First-principles data

Task: estimate the DFT-r2SCAN result for Nb6VMo5 (space group Immm).
Answer: stiffness coefficient c44 57.5 GPa, stiffness coefficient c55 116 GPa and stiffness coefficient c66 51.3 GPa

Q: What does DFT-HSE06 give for FeSnSbO6 (space group P42nm)?
A: The calculated band gap Eg is 3.61 eV.

Task: estimate the r2SCAN+rVV10 result for GePb₃C₃Sn (space group Pmm2).
Answer: lowest optical phonon frequency at Γ (imaginary shown as negative) 40.28 cm⁻¹

Q: What does r2SCAN with HSE06 band edges give for the Li_Zn defect in ZnTi(BO₃)₂ (space group P2₁/c) (growth conditions most conducive to defect formation) (remark: further charges may be stable)?
A: The formation energy ΔEf with the Fermi level at the center of the bandgap is 0.46 eV.

Task: estimate the DFT-r2SCAN result for La₄Ag₃Au (space group P4/mmm).
Answer: width of the photon-energy range with hyperbolic dispersion 0.00 eV and average interband contribution to Im(ε) in the 800–2500 nm range 23

Task: estimate the DFT-r2SCAN result for BaFI (space group P6̄m2).
Answer: lowest optical phonon frequency at Γ (imaginary shown as negative) 73.70 cm⁻¹, directionally averaged lattice thermal conductivity κL at 300 K 2.812 W m⁻¹ K⁻¹, κ_lat ⊥ c at 300 K 3.150 W m⁻¹ K⁻¹, κL,c(300 K) 2.137 W m⁻¹ K⁻¹ and directionally averaged lattice thermal conductivity at 300 K without isotope scattering 2.819 W m⁻¹ K⁻¹

Q: What does r2SCAN shifted to the HSE06 gap give for Gd₃InS₆ (space group Pnnm)?
A: The refractive index in the long-wavelength limit is 2.70, the high-frequency relative permittivity is 7.27, the n(589 nm) is 2.96, the long-wavelength Δn is 0.073, the birefringence (λ = 589 nm) is 0.154 and the energy at which direct absorption first reaches 1 per micrometre is 2.39 eV.

Task: estimate the DFT-r2SCAN result for Ca₃Pd₂Au (space group P4/mmm).
Answer: real part of the dielectric constant at a wavelength of 633 nm -10 and imaginary part of the dielectric constant at a wavelength of 633 nm 6.6

Q: What does r2SCAN with HSE06 band edges give for the Naᵢ defect in NaI₃O₈ (space group P4̄) (assuming phase equilibrium with the bulk decomposition products) (remark: further charges may be stable)?
A: The charge-state +1 formation energy (EF at the VB maximum) is -0.97 eV.

Task: estimate the DFT-r2SCAN result for CaY₂ScS₄ (space group P2/m).
Answer: magnitude of CQ(Sc) 0.828 MHz and highest-frequency Sc NQR line 0.160 MHz

Q: What does DFT-PBEsol give for the Fe_Ni defect in Ni₃Si (space group P6₃/mmc) (on 1 of 18 sublattice sites)?
A: The DOS within ~0.4 eV of EF is 0.807 states/eV per atom, the spin polarization around the Fermi energy is -12.57 %, the net μ_spin per cell is 2.617 Bohr magnetons and the largest on-site spin moment is 1.950 Bohr magnetons.

Q: What does r2SCAN + spin-orbit coupling give for holes in Be2SnGeP4 (space group I-4)?
A: The maximum S²σ/τ at 300 K is 12 ×10¹⁰ W/(m K² s), the maximum S²σ/τ at 600 K is 38 ×10¹⁰ W/(m K² s) and the maximum S²σ/τ at 900 K is 72 ×10¹⁰ W/(m K² s).

Q: What does r2SCAN+rVV10 give for CrSn₃P₄ (space group R3̄m)?
A: The formation energy is -0.07 eV atom⁻¹.

Q: What does r2SCAN+rVV10 give for Y₂Se₂S (space group C2/m)?
A: The E above hull is 73 meV per atom, the energy of cohesion is 5.64 eV atom⁻¹ and the calculated density is 4.34 g/cm3.

Q: What does DFT-r2SCAN give for the (311) surface of linnaeite (Co₃S₄) (S (out of 3 S) termination above Co, 3 S and S, from the bulk band edges)?
A: The surface ionization energy is 6.06 eV.

Q: What does DFT-r2SCAN give for LiSrSbS₃ (space group P2₁/c)?
A: The E above hull is 1 meV per atom, the energy of cohesion is 3.82 eV atom⁻¹, the calculated density is 3.50 g/cm3 and the formation energy E_f calculated with spin–orbit coupling (SOC) is -1.352 eV atom⁻¹.